Computed values

- Rh₃Bi₂Te₂ in P2₁/c: DFT (r2SCAN) nearest-neighbour Rh–Te distance 2.59 Å, nearest-neighbour Rh–Bi distance 2.75 Å
- ordered Ba₀.₅Sr₁.₅NpN₃ in C2/m: r²SCAN shifted to the HSE06 gap calculated energy difference ΔE (absorption onset minus band gap) 0.03 eV, optical absorption coefficient for vertical transitions at a wavelength of 589 nm 5.2 per μm, maximum theoretical PV efficiency for a 0.5-micrometer-thick absorber (direct absorption only) 28.3 %
- GdYBr₆ in C2: r²SCAN+rVV10 magnetic moment 0.9 Bohr magnetons per atom
- Mg₈Zn₂Ga₃ in Cmmm: DFT (r2SCAN) per-atom electron population of the occupied Zn(3d) states 10, occupied Zn 3d band centre relative to EF -7.58 eV, per-atom electron population of the occupied Ga(4s) states 1.7, occupied Ga 4s band centre relative to EF -6.08 eV, per-atom electron population of the occupied Ga(4p) states 3.4, occupied Ga 4p band centre relative to EF -2.43 eV
- Fe₂MnGe in F-43m: DFT (r2SCAN) ratio of absorption cross-section to particle volume for a small sphere suspended in water at wavelengths of 400 to 700 nm 16 μm²/μm³, ratio of absorption cross-section to particle volume for a small sphere suspended in water at wavelengths of 700 to 1350 nm 7.9 μm²/μm³
- W₂MoS₅Te in P3m1: DFT (LDA) (remark: doubtful: it includes the strain energy of another functional's geometry) formation enthalpy -0.8 eV/atom
- Ca₄GaP in P4/mmm: DFT (r2SCAN) shear elastic modulus 22.7 GPa, modulus of elasticity 56.5 GPa, Poisson's ratio 0.24, ρ_calc 2.43 g/cm3, bulk modulus B 36.5 GPa, universal anisotropy 0.85
- Ca₂PtSnO₆ in P2₁/c, erbium substitutional on calcium: r²SCAN with HSE06 band edges (remark: further charges may be stable; 4f levels left out) transition level ε(1+/0) measured from the VBM 2.21 eV, donor ionization energy (1+/0) 0.55 eV
- hexagonal Zn (0001)/hexagonal Hf (0001): r²SCAN+rVV10 work of separation W_sep 2.97 J/m², minimum atom–atom distance between film and substrate 2.69 Å, ΔΦ (Zn relative to Hf) -0.32 eV
- tin monosulfide (SnS) in P-1: r²SCAN + SOC (remark: The undoped crystal's own electrons and holes change the coefficient by 10 μV/K or more up to 10¹⁸ per cm³ at 900 K, and the second set's often at heavier doping and lower temperature too. Those values hang on the gap, and on giving electrons and holes the same relaxation time. r2SCAN usually makes a gap too narrow. HSE06 gives these bands a gap of 0.99 eV) Seebeck coefficient S of the undoped material in its most conductive direction at 600 K -649 μV/K, Seebeck coefficient S of the undoped material in its most conductive direction at 900 K -486 μV/K, intrinsic S at T = 600 K along the principal axis with the second-largest σ 522 μV/K, intrinsic S at T = 900 K along the principal axis with the second-largest σ 346 μV/K, S (undoped, third-best conducting axis, 600 K) 189 μV/K, S (undoped, third-best conducting axis, 900 K) 71 μV/K
- MnHfSe₃ in Ama2: r²SCAN + SOC MCA constant 0.020 MJ/m³, magnetocrystalline anisotropy energy 0.015 meV per magnetic atom
- Ca₈IrPt₂ in Cm: DFT (r2SCAN) mean Bader charge on calcium atoms 1.13 e, mean Bader charge on iridium atoms -3.12 e, mean Bader charge on platinum atoms -2.94 e
- La₂PdGa₃ in P6₃/mmc: DFT (r2SCAN) electric field gradient (EFG) Vzz at lanthanum nuclei 15.6 ×10²¹ V/m², La quadrupolar asymmetry parameter ηQ 0.00, La quadrupolar coupling constant CQ (absolute value) 77.8 MHz, highest nuclear quadrupole resonance frequency of lanthanum 16.7 MHz, electric field gradient (EFG) Vzz at palladium nuclei -1.34 ×10²¹ V/m², Pd quadrupolar asymmetry parameter ηQ 0.00
- CdNi₄O₅ in P4/nmm: r²SCAN+U volume 10 A^3/atom
- RbNa₂Bi in Fm-3m: DFT-PBEsol frequency of the lowest Γ-point optical mode (negative values denote imaginary frequencies) 64.49 cm-1
- YMg₂Cr₃S₈ in R-3m: r²SCAN + SOC MCA constant -0.068 MJ/m³, magnetocrystalline anisotropy energy -0.040 meV per magnetic atom